First-principles data

## SnN2F2 (Cm)
r2SCAN+rVV10 results
band gap pressure coefficient: -100 meV/GPa
computed band-gap deformation potential dE_g/d ln V: 0.95 eV
bulk modulus −V(∂P/∂V): 9.5 GPa

## Mo3BaSe3 (#176)
r2SCAN meta-GGA results
remark: without LO-TO splitting
highest optical phonon frequency at Γ: 277 cm⁻¹

## beta-calcium tetraborate, electrons
HSE06+SOC results
Seebeck coefficient α for a doping density of 1e+18/cm³ at 300 K: -568 μV K⁻¹
Seebeck coefficient α for a doping density of 1e+19/cm³ at 300 K: -371 μV K⁻¹
Seebeck coefficient α for a doping density of 1e+20/cm³ at 300 K: -187 μV K⁻¹
Seebeck coefficient α for a doping density of 1e+21/cm³ at 300 K: -56 μV K⁻¹

## Lu6CoBr10 (P-1)
r2SCAN+rVV10 results
local magnetic moment on Co: -0.26 μB

## ZrHfSi4C6 (#8)
SG4 results
computed band-gap energy: 0.25 eV

## Rb2Er2HfTe6 (C2/m)
r2SCAN+rVV10 shifted to the HSE06 gap results
remark: 4f levels left out
computed optical absorption onset relative to E_g: 0.71 eV
photon energy hν at the 10 per micron onset of direct absorption: 2.31 eV
direct absorption coefficient at 589 nm: 0.72 per μm
ideal solar cell efficiency for a 0.5 μm thick absorber with direct absorption only: 12.7 %

## BaGaSnH (P3m1), K on Ba's site, in equilibrium with the phases into which the crystal would decompose
r2SCAN with HSE06 band edges results
formation energy at the VBM for charge state +1: 1.53 eV
formation energy at the VBM for charge state 0: 0.94 eV
formation energy at the VBM for charge state -1: 0.95 eV

## In2Ag3SbSe6 (#164)
r2SCAN meta-GGA results
formation energy from the elements: -0.39 eV per atom

## Ho2O2Se (01-11) grown on AgBr (111)
r2SCAN+rVV10 with HSE06 band edges results
remark: 4f levels left out
VBO (Ho2O2Se relative to AgBr): 1.19 eV
CBO (Ho2O2Se relative to AgBr): 2.21 eV

## CuFr2O2 (#139)
HSE06 hybrid DFT results
computed spin-resolved band gap (one channel): 3.94 eV

## Ga2Rh2Ge (#164)
RPA@r2SCAN results
formation energy from the elements: -0.49 eV per atom

## Cu2CdGeTe2S2 (C2), Sb on Ge's site
r2SCAN with HSE06 band edges results
number of unpaired electrons in the +1 charge state: 0.00
number of unpaired electrons in the 0 charge state: 1
number of unpaired electrons in the -1 charge state: 0.00

## PtNi2Ge (#140)
r2SCAN meta-GGA results
Ni 3d partial density of states at the Fermi level per eV per Ni atom: 0.50
Pt 5d partial density of states at the Fermi level per eV per Pt atom: 0.27
Ge 4s partial density of states at the Fermi level per eV per Ge atom: 0.015
Ge 4p partial density of states at the Fermi level per eV per Ge atom: 0.092

## InTeBr (#14)
r2SCAN+SOC results
intrinsic thermopower at 900 K: -192 μV K⁻¹

## Ga2CuSc (#63)
r2SCAN meta-GGA results
cell volume per atom: 16.4 Å³/atom

## Ga15Cd16SbO16N16 (#1)
HSE06 hybrid DFT results
magnetization M: 0.00 μB per atom